| Formula | Space group | Method | Unit cell volume (24 atoms) [Å³] |
|---|---|---|---|
| CrI₂ (chromous iodide) | I4₁/amd | r2SCAN+rVV10 | 797.5 |